Computed values

Calculations on GaMo4Te8 (space group F-43m) with r²SCAN+rVV10 yield an average electron effective mass of 8.00 m0. Calculations on Ba2MgAg2 (space group P4/mbm, no. 127) with r2SCAN meta-GGA yield an energy width ΔE of the hyperbolic window of 0.00 eV and an average interband dielectric loss factor ε″ over the 800–2500 nm band of 32. With r2SCAN meta-GGA, we obtain for ZrRhIrCu (space group Pmmm) a ρλ product along the least favorable axis of 19.0 ×10⁻¹⁶ Ω m². Calculations on 6H-LiBa3Ir2O9 with r2SCAN meta-GGA yield a pressure coefficient of the band gap dE_g/dP of 4.6 meV/GPa, a calculated V(dE_g/dV) of -0.41 eV, a calculated slope of the minimum direct gap vs. ln(V/V_0) of 0.08 eV, a fractional change in magnetic moment per fractional change in volume of 0.31 and a K of 89.1 GPa. Calculations on C12H18Au2CuN6 (space group P21, no. 4) with r²SCAN+rVV10 yield a mean net atomic charge of Cu from Bader analysis of 1.15 e, a mean net atomic charge of Au from Bader analysis of 0.31 e, a mean net atomic charge of C from Bader analysis of 0.40 e, a mean net atomic charge of N from Bader analysis of -1.31 e and a mean net atomic charge of H from Bader analysis of 0.07 e. Calculations on Li2BeCl4 (space group Pnma, no. 62) with r2SCAN meta-GGA yield a pressure coefficient of the band gap dE_g/dP of 163 meV/GPa, a calculated V(dE_g/dV) of -4.24 eV, a calculated slope of the minimum direct gap vs. ln(V/V_0) of -4.24 eV and a K of 26.0 GPa. Calculations on ZrIrIn2 (space group Cmcm, no. 63) with r2SCAN meta-GGA yield an interband imaginary permittivity ε″ at 3 eV of 14 and an interband imaginary permittivity ε″ at 5 eV of 8.9. With r2SCAN meta-GGA, we obtain for RhIn2 (space group Fm-3m, no. 225) a formation energy from the elements of -0.40 eV per atom. Calculations on AgGaI4 (space group I-4, no. 82) with HSE06 hybrid DFT yield a calculated minimum direct energy gap of 3.34 eV, a calculated band gap including spin-orbit coupling of 3.00 eV and a calculated smallest direct gap including spin–orbit coupling (SOC) of 3.00 eV. With r²SCAN+rVV10, we obtain for Na3PmAc2Te6 (space group C2/m, no. 12) (remark: 4f levels left out) a calculated bandgap energy of 1.76 eV. With r2SCAN meta-GGA, we obtain for SrNbO3 (space group Cmcm, no. 63) an intensity reflection coefficient at 450 nm of 12 %, an intensity reflection coefficient at 550 nm of 35 %, an intensity reflection coefficient at 633 nm of 38 % and an intensity reflection coefficient at 650 nm of 38 %. With r²SCAN+rVV10, we obtain for Ta3Ir4Al2Sb3 (space group Fmm2, no. 42) a volume of 19.1 Å3/atom.